{"compound": "hexagonal Fe1 Ga2 Ti6", "space_group": "P6̄2m", "method": "DFT-r2SCAN", "L* value": 77, "a* (CIELAB colour)": -1, "CIE 1976 b* coordinate": 3, "C*ab": 3}
{"compound": "In0.75Ga0.25As0.1875P0.8125/In0.75Al0.25P on In0.5Ga0.5P(001)", "method": "HSE06 + SOC", "conduction band offset (In₀.₇₅Al₀.₂₅P relative to In₀.₇₅Ga₀.₂₅As₀.₁₈₇₅P₀.₈₁₂₅) [eV]": 0.349, "valence band offset (In₀.₇₅Ga₀.₂₅As₀.₁₈₇₅P₀.₈₁₂₅ relative to In₀.₇₅Al₀.₂₅P) [eV]": 0.279, "calculated band gap Eg of In₀.₇₅Ga₀.₂₅As₀.₁₈₇₅P₀.₈₁₂₅ [eV]": 1.373, "calculated band gap Eg of In₀.₇₅Al₀.₂₅P [eV]": 2.002}
{"compound": "CaFeRuGe2", "space_group": "I-4m2", "method": "DFT-r2SCAN", "volume-normalised absorption cross-section of a small spherical particle in water over 400–700 nm [μm²/μm³]": 14, "volume-normalised absorption cross-section of a small spherical particle in water over 700–1350 nm [μm²/μm³]": 5.5}
{"compound": "monoclinic SiAs", "space_group": "C2/m", "method": "r²SCAN+rVV10", "C44 [GPa]": 27.9, "C55 [GPa]": 21.1, "C66 [GPa]": 25.4, "C15 [GPa]": 12.4, "C25 [GPa]": 7.4, "C35 [GPa]": 23.6}